{"compound": "Y2Re3Si5", "space_group": "P4/mnc", "method": "DFT-r2SCAN", "shear modulus [GPa]": 96.1, "Young's modulus [GPa]": 243, "Poisson ratio": 0.27, "density [g/cm³]": 8.80, "hydrostatic bulk modulus [GPa]": 172, "universal anisotropy index": 0.14}
{"compound": "TbFeGe₂", "space_group": "P2₁/m", "method": "DFT-r2SCAN", "shear modulus [GPa]": 42.9, "Young's modulus [GPa]": 112, "Poisson ratio": 0.30, "density [g/cm³]": 8.18, "hydrostatic bulk modulus [GPa]": 94.3, "universal anisotropy index": 0.31}
{"compound": "BaSr2SnSe4", "space_group": "Imma", "method": "r2SCAN+rVV10", "shear modulus [GPa]": 26.6, "Young's modulus [GPa]": 67.0, "Poisson ratio": 0.26, "density [g/cm³]": 4.98, "hydrostatic bulk modulus [GPa]": 46.7, "universal anisotropy index": 1.3}
{"compound": "AuAsSe4", "space_group": "P-1", "method": "r2SCAN+rVV10", "shear modulus [GPa]": 8.5, "Young's modulus [GPa]": 21.9, "Poisson ratio": 0.28, "density [g/cm³]": 5.60, "hydrostatic bulk modulus [GPa]": 12.5, "universal anisotropy index": 6.7}
{"compound": "LiAuF₆", "space_group": "R3̄", "method": "DFT-r2SCAN", "shear modulus [GPa]": 18.4, "Young's modulus [GPa]": 44.5, "Poisson ratio": 0.21, "density [g/cm³]": 5.45, "hydrostatic bulk modulus [GPa]": 24.5, "universal anisotropy index": 1.1}
{"compound": "TaNi₃Pt₄", "space_group": "I4/mmm", "method": "DFT-r2SCAN", "shear modulus [GPa]": 103, "Young's modulus [GPa]": 270, "Poisson ratio": 0.31, "density [g/cm³]": 17.1, "hydrostatic bulk modulus [GPa]": 238, "universal anisotropy index": 0.41}
{"compound": "Rh₄Zn₂GaSi", "space_group": "P4/mmm", "method": "DFT-r2SCAN", "shear modulus [GPa]": 96.0, "Young's modulus [GPa]": 252, "Poisson ratio": 0.31, "density [g/cm³]": 10.2, "hydrostatic bulk modulus [GPa]": 221, "universal anisotropy index": 0.00}
{"compound": "Ho₃Mn₃Ga₂Si", "space_group": "P6̄2m", "method": "DFT-r2SCAN", "shear modulus [GPa]": 56.0, "Young's modulus [GPa]": 136, "Poisson ratio": 0.21, "density [g/cm³]": 7.76, "hydrostatic bulk modulus [GPa]": 78.5, "universal anisotropy index": 0.52}
{"compound": "La₂Te₅", "space_group": "Cmcm", "method": "r2SCAN+rVV10", "shear modulus [GPa]": 26, "Young's modulus [GPa]": 65}
{"compound": "Au2Ga3Al", "space_group": "P-4m2", "method": "DFT-r2SCAN", "shear modulus [GPa]": 24.1, "Young's modulus [GPa]": 66.5, "Poisson ratio": 0.38, "density [g/cm³]": 9.39, "hydrostatic bulk modulus [GPa]": 93.7, "universal anisotropy index": 0.74}
{"compound": "scheelite-type EuMoO₄", "method": "DFT-r2SCAN", "shear modulus [GPa]": 39, "Young's modulus [GPa]": 101}
{"compound": "Ti5WC6", "space_group": "C2/m", "method": "DFT-r2SCAN", "shear modulus [GPa]": 215, "Young's modulus [GPa]": 515, "Poisson ratio": 0.20, "density [g/cm³]": 6.77, "hydrostatic bulk modulus [GPa]": 286, "universal anisotropy index": 0.02}
{"compound": "ZnCN₂", "space_group": "I4̄2d", "method": "DFT-r2SCAN", "shear modulus [GPa]": 23.8, "Young's modulus [GPa]": 65.0, "Poisson ratio": 0.36, "density [g/cm³]": 3.35, "hydrostatic bulk modulus [GPa]": 58.0, "universal anisotropy index": 1.8}
{"compound": "ordered Hf₀.₅Zr₀.₅O₂", "space_group": "I4₁/a", "method": "DFT-r2SCAN", "shear modulus [GPa]": 66.5, "Young's modulus [GPa]": 179, "Poisson ratio": 0.35, "density [g/cm³]": 8.25, "hydrostatic bulk modulus [GPa]": 187, "universal anisotropy index": 5.6}
{"compound": "Rb₂CuCl₄", "space_group": "Cmce", "method": "r2SCAN+rVV10", "shear modulus [GPa]": 9.1, "Young's modulus [GPa]": 23.9, "Poisson ratio": 0.31, "density [g/cm³]": 3.24, "hydrostatic bulk modulus [GPa]": 20.9, "universal anisotropy index": 1.9}
{"compound": "ScZr2", "space_group": "R-3m", "method": "DFT-r2SCAN", "shear modulus [GPa]": 37, "Young's modulus [GPa]": 97}
{"compound": "Mg₅TiPd₆", "space_group": "Cmmm", "method": "DFT-r2SCAN", "shear modulus [GPa]": 29.4, "Young's modulus [GPa]": 81.0, "Poisson ratio": 0.38, "density [g/cm³]": 7.11, "hydrostatic bulk modulus [GPa]": 110, "universal anisotropy index": 6.2}
{"compound": "CaRhCu₄", "space_group": "F4̄3m", "method": "DFT-r2SCAN", "shear modulus [GPa]": 49.1, "Young's modulus [GPa]": 130, "Poisson ratio": 0.32, "density [g/cm³]": 7.81, "hydrostatic bulk modulus [GPa]": 123, "universal anisotropy index": 0.05}
{"compound": "Fe2P-type Mn2P", "space_group": "P-62m", "method": "DFT-r2SCAN", "shear modulus [GPa]": 87, "Young's modulus [GPa]": 207}
{"compound": "MgTaN₂", "space_group": "R3̄m", "method": "DFT-r2SCAN", "shear modulus [GPa]": 165, "Young's modulus [GPa]": 401}
{"compound": "RbAgCeF₆", "space_group": "P312", "method": "DFT-r2SCAN", "shear modulus [GPa]": 5.3, "Young's modulus [GPa]": 14.5, "Poisson ratio": 0.38, "density [g/cm³]": 3.86, "hydrostatic bulk modulus [GPa]": 17.7, "universal anisotropy index": 3.3}
{"compound": "NiGa2VO6", "space_group": "C2/c", "method": "r2SCAN+U", "shear modulus [GPa]": 73.5, "Young's modulus [GPa]": 194, "Poisson ratio": 0.32, "density [g/cm³]": 5.37, "hydrostatic bulk modulus [GPa]": 175, "universal anisotropy index": 0.37}
{"compound": "CsNi(CN)₂Cl", "space_group": "I4/mmm", "method": "DFT-r2SCAN", "shear modulus [GPa]": 15.9, "Young's modulus [GPa]": 41.4, "Poisson ratio": 0.31, "density [g/cm³]": 3.32, "hydrostatic bulk modulus [GPa]": 25.7, "universal anisotropy index": 6.0}
{"compound": "Sc₄AlN₂S", "space_group": "P6̄m2", "method": "DFT-r2SCAN", "shear modulus [GPa]": 93.0, "Young's modulus [GPa]": 224, "Poisson ratio": 0.21, "density [g/cm³]": 3.62, "hydrostatic bulk modulus [GPa]": 127, "universal anisotropy index": 0.00}
{"compound": "hexagonal LaCl3", "space_group": "P63/m", "method": "r2SCAN+rVV10", "shear modulus [GPa]": 19.4, "Young's modulus [GPa]": 49.7, "Poisson ratio": 0.28, "density [g/cm³]": 3.87, "hydrostatic bulk modulus [GPa]": 36.6, "universal anisotropy index": 0.70, "measured": "density 3.86 g/cm³ (single crystal), bulk modulus 30.1 GPa"}
{"compound": "LaZn₂Al₄", "space_group": "Cmmm", "method": "DFT-r2SCAN", "shear modulus [GPa]": 40.2, "Young's modulus [GPa]": 103, "Poisson ratio": 0.29, "density [g/cm³]": 4.77, "hydrostatic bulk modulus [GPa]": 80.1, "universal anisotropy index": 0.91}
{"compound": "Sr2YIrO6", "space_group": "Fm-3m", "method": "DFT-r2SCAN", "shear modulus [GPa]": 61.1, "Young's modulus [GPa]": 162, "Poisson ratio": 0.33, "density [g/cm³]": 6.57, "hydrostatic bulk modulus [GPa]": 155, "universal anisotropy index": 2.1}
{"compound": "Ti2ZnN", "space_group": "P63/mmc", "method": "DFT-r2SCAN", "shear modulus [GPa]": 103, "Young's modulus [GPa]": 252, "Poisson ratio": 0.23, "density [g/cm³]": 5.59, "hydrostatic bulk modulus [GPa]": 153, "universal anisotropy index": 0.10}
{"compound": "Tl₃AsS₃", "space_group": "R3m", "method": "r2SCAN+rVV10", "shear modulus [GPa]": 9.7, "Young's modulus [GPa]": 25.9, "Poisson ratio": 0.33, "density [g/cm³]": 7.04, "hydrostatic bulk modulus [GPa]": 25.9, "universal anisotropy index": 0.17, "measured": "density 7.04 g/cm³ (ellisite, X-ray density, X-ray diffraction)"}
{"compound": "YSc3Se6", "space_group": "P21/m", "method": "DFT-r2SCAN", "shear modulus [GPa]": 31.7, "Young's modulus [GPa]": 80.7, "Poisson ratio": 0.27, "density [g/cm³]": 4.87, "hydrostatic bulk modulus [GPa]": 57.1, "universal anisotropy index": 0.62}
{"compound": "BaNi₂Si", "space_group": "Pmmn", "method": "DFT-r2SCAN", "shear modulus [GPa]": 24.4, "Young's modulus [GPa]": 65.6, "Poisson ratio": 0.34, "density [g/cm³]": 5.94, "hydrostatic bulk modulus [GPa]": 68.0, "universal anisotropy index": 3.9}
{"compound": "La₄Si₂O₇S₃", "space_group": "I4₁/amd", "method": "DFT-r2SCAN", "shear modulus [GPa]": 49.4, "Young's modulus [GPa]": 129, "Poisson ratio": 0.31, "density [g/cm³]": 5.10, "hydrostatic bulk modulus [GPa]": 113, "universal anisotropy index": 0.37, "measured": "density 5.18 g/cm³ (tetragonal, single crystal, calculated from X-ray cell)"}